Computed values

We ran HSE06+D3 on TaW12ReS28 in Pm and found that its net magnetic moment is 0.00 μB/atom.
When a (100)-oriented tetragonal LaCoNiP2 surface in I-4m2 (5.7 Å film) is calculated with PBEsol (remark: doubtful), the net magnetic moment is 0.00 μB/atom.
When LiVS2 in P-3m1 is calculated with r2SCAN, the net magnetic moment is 0.00 μB/atom.
When tetragonal Ba4Sc3O10 in I4/mmm is calculated with r2SCAN, the net magnetic moment is 0.18 μB/atom.